Simulation summary

Compound, Symmetry, Theory, Remark, Result
Nb2O5, P41212, r2SCAN, -, unit-cell volume (28 atoms) 391.2 Å³; volume per atom 13.97 Å³
CdBeZn2S4, P3m1, MACE-MPA-0 (machine-learned potential), -, unit-cell volume 161.7 Å³; number of atoms in the cell 8
AlIn2AsSb2, Cm, PBEsol, -, unit-cell volume 364.3 Å³; number of formula units Z 2
cinnabar-phase cadmium telluride, -, r2SCAN, -, unit-cell volume (Z = 3) 188.8 Å³
SnHgSe2, R3m, rVV10, -, unit-cell volume (hexagonal axes) 380.9 Å³; number of atoms in the cell 12
2H-tin disulfide, P-3m1, HSE06+D3, -, unit-cell volume 65.31 Å³; number of atoms in the cell 3; volume per atom 21.77 Å³
CdInPSe, R3m, r2SCAN, -, "unit-cell volume (hexagonal axes, Z = 3) 326.0 Å³; volume per atom 27.17 Å³"
B19′ TiNi, -, PBEsol, -, unit-cell volume 52.96 Å³; number of atoms in the cell 4
Mo2Ti, Cmmm, PBEsol, -, unit-cell volume (12 atoms) 183.2 Å³
silver(III) oxide, Fdd2, SevenNet-l3i5 (machine-learned potential), -, unit-cell volume (Z = 8) 533.1 Å³
Pt3Ta, Pmmn, r2SCAN, -, unit-cell volume (8 atoms) 124.7 Å³; volume per atom 15.59 Å³
SnGeSSe, R3m, r2SCAN, -, unit-cell volume (hexagonal axes) 295.8 Å³; number of formula units Z 3
Nb5Si3, I4/mcm, LDA, -, unit-cell volume 497.6 Å³; number of formula units Z 4
C10H20N4O3, P-1, r²SCAN+rVV10, -, unit-cell volume 583.9 Å³; number of atoms in the cell 74
MoTiHfN3, P3m1, PET-OMAD-S (machine-learned potential), -, unit-cell volume 61.46 Å³; number of atoms in the cell 6
Si2GeC, C2/m, HSE06, -, unit-cell volume 244.8 Å³; number of formula units Z 4
CoGe, Pm-3m, PBEsol, -, unit-cell volume 23.95 Å³; number of atoms in the cell 2
GaAsS2Se2, P2/m, PBE+D3(BJ), -, unit-cell volume 119.7 Å³; number of atoms in the cell 6; volume per atom 19.95 Å³
Te8S, C2, PBE, -, unit-cell volume 608.6 Å³; number of formula units Z 2
NiZrO3, R-3, rigid-ion Morse (force field), -, unit-cell volume (hexagonal axes) 352.5 Å³; number of formula units Z 6
ZrS2O6, Pa-3, PBE, -, unit-cell volume 610.0 Å³; number of atoms in the cell 36
TiCu, P4/nmm, PBE, -, unit-cell volume 57.95 Å³; number of atoms in the cell 4
Al2GaInSb4, I-42m, PBEsol, -, unit-cell volume 485.2 Å³; number of formula units Z 2
Al4Ni12C, P4/mmm, r2SCAN, -, unit-cell volume 184.3 Å³; number of formula units Z 1; volume per atom 10.84 Å³
AlOsO4, P21/c, HSEsol, doubtful, unit-cell volume 115.3 Å³; number of atoms in the cell 12
AuCuCs2Cl6, I4/mmm, r2SCAN, -, unit-cell volume (20 atoms) 564.0 Å³
Pd2NiTe3Se3, P31m, r²SCAN+rVV10, -, unit-cell volume 192.2 Å³; number of atoms in the cell 9
In4PAs3, Amm2, GFN1-xTB (tight binding), -, unit-cell volume 442.5 Å³; number of formula units Z 2
ordered Sn0.25Ge0.75Te, Amm2, r²SCAN+rVV10, -, unit-cell volume 454.8 Å³; number of atoms in the cell 16
ZnHgCdTe3, Cm, MACE-MPA-0 (machine-learned potential), -, unit-cell volume 412.2 Å³; number of atoms in the cell 12; volume per atom 34.35 Å³
ZnNa2Ge3, Cm, r²SCAN+rVV10, -, unit-cell volume (Z = 2) 237.8 Å³; volume per atom 19.82 Å³
TlRhS2, R3m, BEEF-vdW, -, unit-cell volume (hexagonal axes) 255.4 Å³; number of formula units Z 3